Task: estimate the DFT-HSE06 result for Nb3SI3Cl4 [P3m1].
Answer: calculated monolayer band gap 1.69 eV

Q: What does r2SCAN+rVV10 give for Tl2CdSiS4 [I-42m, No. 121]?
A: The zz component of the Tl electric-field-gradient tensor in its principal axis system is -9.35 ×10²¹ V/m², the EFG asymmetry (Tl) is 0.53, the zz component of the Cd electric-field-gradient tensor in its principal axis system is -9.02 ×10²¹ V/m², the EFG asymmetry (Cd) is 0.00, the zz component of the Si electric-field-gradient tensor in its principal axis system is -0.39 ×10²¹ V/m² and the EFG asymmetry (Si) is 0.00.

Q: What does DFT-r2SCAN give for MgTa3S6 [P6322]?
A: The N(E_F) including spin-orbit coupling is 0.30 per eV per atom and the binding energy per atom relative to free atoms (SOC included) is 5.56 eV per atom.

Q: What does DFT-r2SCAN give for RbAu4Ga4 [I4/m, No. 87]?
A: The Bader partial charge averaged over Rb sites is 0.78 e, the Bader partial charge averaged over Au sites is -0.77 e and the Bader partial charge averaged over Ga sites is 0.58 e.

Task: estimate the r2SCAN+rVV10 with HSE06 band edges result for rhombohedral RbLaSe2(11-20) covered by hexagonal MoTe2(0001).
Answer: ΔE_v (film relative to the substrate) 0.17 eV and ΔE_c (film relative to the substrate) -1.50 eV

Task: estimate the r2SCAN+rVV10 result for orthorhombic Ag3Sn(100) on a face-centered cubic Au(111) substrate.
Answer: work of separation (WoS) 2.10 J m⁻², d_min (film–substrate) 2.90 angstrom and work function of the film minus that of the substrate -0.72 eV

Q: What does r2SCAN+rVV10 give for C5H4N2O3S2 [P-1, No. 2]?
A: The energy above the convex hull is 160 meV atom⁻¹, the cohesive energy is 4.92 eV per atom and the calculated density is 1.99 g/cm3.

Task: estimate the r2SCAN+rVV10 result for BeCdGe2P4 [I-4].
Answer: bulk elastic modulus 84 GPa

Q: What does DFT-HSE06 give for C28H22CuN4O6 [P-1]?
A: The calculated E_gap is 2.54 eV.

Q: What does HISS give for NiB [Pnma, No. 62]?
A: The calculated E_gap is 0.00 eV.
When NiB (Cmcm) is measured, the band gap is 0 eV (metallic, no gap).

Task: estimate the DFT-HSE06 result for In2Se3 [I41/amd, No. 141].
Answer: calculated E_gap with SO coupling 1.05 eV
When In2Se3 (phase not stated) is measured, the band gap is 1.25 eV (298 K).

Q: What does GW (G0W0@r2SCAN) give for Ca2CdO3 [C2/m, No. 12] (start: r²SCAN)?
A: The calculated E_gap is 4.35 eV.

Q: What does DFT-r2SCAN give for La2NiPdN [P4/mmm]?
A: The La 5d PDOS per atom integrated over occupied states is 1.9, the occupied La 5d band center relative to the Fermi level is -2.57 eV, the La 4f PDOS per atom integrated over occupied states is 0.2, the occupied La 4f band center relative to the Fermi level is -2.34 eV, the Ni 3d PDOS per atom integrated over occupied states is 8.6 and the occupied Ni 3d band center relative to the Fermi level is -2.18 eV.

Q: What does SG4 give for NaAlI4 [I-4, No. 82] (remark: doubtful: it relaxed to a cell whose proportions differ from the given one's by over 8%)?
A: The hole effective mass (harmonic mean over directions) is 3.327 mₑ.

Q: What does r2SCAN+rVV10 give for LaNiGa [P21/c, No. 14]?
A: The calculated density is 7.25 g/cm3, the energy relative to the most stable decomposition products is -42 meV atom⁻¹, the cohesive energy is 4.67 eV per atom and the density of states at the Fermi energy is 0.46 per eV per atom.

Q: What does DFT-r2SCAN give for Zn2Ga7Al2 [C2/m, No. 12]?
A: The Al quadrupolar coupling magnitude is 4.24 MHz and the max. NQR freq. (Al) is 1.18 MHz.

Task: estimate the DFT-r2SCAN result for LaVN2 [C2, No. 5].
Answer: heat of formation -1.41 eV per atom

Task: estimate the r2SCAN shifted to the HSE06 gap result for Cu6Zn3Sn3Se4S8 [Cm, No. 8].
Answer: refractive index in the long-wavelength limit 2.93, optical permittivity ε_opt 8.60, real refractive index (589 nm) 3.13, double refraction at long wavelengths 0.147, birefringence at 589 nm 0.455 and direct absorption onset at α = 1 μm⁻¹ 0.96 eV

Q: What does SevenNet-l3i5 (machine-learned potential) give for Zr4Rh4Sb3As [P-43m, No. 215]?
A: The polycrystalline longitudinal elastic wave velocity v_l is 4.906 km s⁻¹, the v_t (polycrystal) is 2.288 km s⁻¹ and the elastic-constant Debye temperature T_D is 278.5 K.

Q: What does r2SCAN+rVV10 give for GdScBr6 [C2, No. 5]?
A: The average volume per atom is 32.7 A^3/atom.

Task: estimate the DFT-r2SCAN result for Dy2PdGe6 [Cmce, No. 64].
Answer: Ge–Ge nearest-neighbor distance 2.45 angstrom, minimum palladium–germanium bond distance d_min 2.45 angstrom and minimum dysprosium–germanium bond distance d_min 2.96 angstrom

Q: What does r2SCAN shifted to the HSE06 gap give for Ti2NiPdGe2 [Pm]?
A: The calculated excess of the optical onset over the energy gap is 0.80 eV, the direct absorption onset at α = 10 μm⁻¹ is 1.65 eV, the α at 589 nm (direct transitions only) is 54 per μm and the ideal PCE at 0.5 μm absorber thickness (direct transitions only) is 9.8 %.

Q: What does r2SCAN+rVV10 give for Nb2Mo2SSe7 [P3m1, No. 156] (remark: without LO-TO splitting)?
A: The highest-frequency Γ mode without LO–TO splitting is 415 cm^-1.

Q: What does DFT-r2SCAN give for Ca2C3 [I-43d, No. 220]?
A: The heat of formation is -0.13 eV per atom.